* CrNpCl6 [C2/m, monoclinic], 237Np nuclear gamma resonance (NGR) spectrum: r²SCAN+rVV10 Np Mössbauer isomer shift with respect to NpAl2 25 mm/s
* Sr2Cu2S3 [C2/m]: r2SCAN single-axis rms displacement u_rms (Sr, 298 K) 0.100 Å, single-axis rms displacement u_rms (Cu, 298 K) 0.126 Å, single-axis rms displacement u_rms (S, 298 K) 0.101 Å
* La2Rh5SnB2 [P4/mbm]: r2SCAN λ at the reflectance dip 690 nm, reflectance at the dip 41 %
* VMoS4 [P-6m2, hexagonal]: r²SCAN + spin-orbit coupling orbital moment of V for c-axis magnetisation -0.006 μ_B, V orbital moment for magnetization along the a axis -0.004 μ_B
* amorphous Si70B23Ca7 oxynitride with 19% N: r²SCAN+rVV10 (remark: a learned potential made the glass; the cells have voids) longitudinal sound velocity 6.27 km s⁻¹, shear-wave velocity V_S 3.60 km s⁻¹
* KMg(NH)(NH2) [Pnma, orthorhombic]: r2SCAN energy offset between the first and second valence bands 0.00 eV
* HfZr2AlC4 [Pmmm, orthorhombic]: PBEsol elastic Debye temperature θ_D 592.1 K
* TlPt2Se3 [P-3m1, trigonal]: HSE06 + spin-orbit coupling intrinsic a-axis conductivity per unit relaxation time (σ_a/τ) at T = 600 K 0.0013 ×10¹⁸ per Ω m s, intrinsic a-axis conductivity per unit relaxation time (σ_a/τ) at T = 900 K 0.053 ×10¹⁸ per Ω m s, relaxation-time-normalized electrical conductivity of the undoped crystal parallel to the c axis at 600 K 0.0029 ×10¹⁸ per Ω m s, relaxation-time-normalized electrical conductivity of the undoped crystal parallel to the c axis at 900 K 0.10 ×10¹⁸ per Ω m s
* Cs3Mg2CoH9 [C2/m, monoclinic]: r2SCAN net magnetization 0.0 μ_B/atom
* SrGeF6 [Fm-3m, cubic]: r2SCAN electron effective mass 0.65 m_e
* Cu2CdHfSe4 [I-42m], -0.5% uniaxial strain along [001]: r2SCAN cell volume per atom 24 A^3/atom
* K3LiRhO4 [C2/c, monoclinic]: r2SCAN mean net atomic charge of K from Bader analysis 0.83 e, mean net atomic charge of Li from Bader analysis 0.88 e, mean net atomic charge of Rh from Bader analysis 1.26 e, mean net atomic charge of O from Bader analysis -1.16 e
* Mg14CrVO16 [P4/mmm, tetragonal]: r²SCAN+U electron effective mass along [001] 0.87 m_e
* Rh5CuAl4 [P4/mmm, tetragonal], neutral Rh-on-Al antisite defect (Rh_Al) (8-fold site), 40-atom supercell: r2SCAN near-Fermi-level density of states (DOS, window half-width ≈ 0.4 eV) 0.483 states/eV per atom
* MgYAu2Zn2 [P-3m1, trigonal]: vdW-DF-cx (remark: doubtful: it includes the strain energy of another functional's geometry) E_f -0.6 eV atom⁻¹
* Ca2Cu2As3 [Cmcm]: r2SCAN 3d-projected local density of states at the Fermi level per eV per calcium atom 0.15, 3d-projected local density of states at the Fermi level per eV per copper atom 0.19, 4s-projected local density of states at the Fermi level per eV per arsenic atom 0.015, 4p-projected local density of states at the Fermi level per eV per arsenic atom 0.46
* Hg2IF [P-421m, tetragonal]: r²SCAN+rVV10 crystallographic density D_x 8.00 g/cm3, energy above the convex hull of competing phases 59 meV atom⁻¹, crystal binding energy relative to isolated atoms 1.73 eV atom⁻¹
* MgIr4 [I4/m, tetragonal]: r2SCAN colour parameter L* 86, CIELAB a* (+ red, − green) 0.00, CIE b* -2, chroma C* 2
* Ba2Au4ZnGe3 [P-4m2, tetragonal]: r2SCAN reflectivity (450 nm) 50 %, reflectivity (550 nm) 57 %, reflectivity (633 nm) 53 %, reflectivity (650 nm) 53 %
* Pt9GaAl2 [P4/mmm, tetragonal]: r2SCAN bandgap calculated with spin–orbit coupling (SOC) 0.00 eV
* BaNb4O5F [P4/mmm, tetragonal]: Boltzmann equation in r²SCAN (remark: without scattering by electrons; metallic, and in good metals electrons carry most of the heat; the lattice part leaves out scattering by electrons, so may be too high) ratio of κ_L in the most conductive direction to that in the least conductive at 300 K (Boltzmann transport, r²SCAN) 2.17, lattice thermal conductivity along the least conductive direction at 300 K (BTE, r2SCAN) 5.12 W/mK, average lattice thermal conductivity at 300 K (r2SCAN) 9.12 W/mK
* La2Ir3GaGe4 [P-4m2, tetragonal]: r2SCAN real dielectric function ε_1(633 nm) -3.2, imaginary relative permittivity (2nk) at 633 nm 13
* bixbyite In2O3 [Ia-3], Mg on In's site next to a vacancy of In: r2SCAN (remark: Mg_In–v_In(+2) can rearrange into a lower defect; the host may rearrange around Mg_In–v_In(+2); the host may rearrange around Mg_In–v_In(+1)) (+/2+) level relative to the valence band maximum -0.18 eV
* Ba5LaS6 [C2/m, monoclinic]: r²SCAN+rVV10 5d-projected local density of states at the Fermi level per eV per barium atom 0.39, 5d-projected local density of states at the Fermi level per eV per lanthanum atom 0.50, 4f-projected local density of states at the Fermi level per eV per lanthanum atom 0.069, 3p-projected local density of states at the Fermi level per eV per sulfur atom 0.022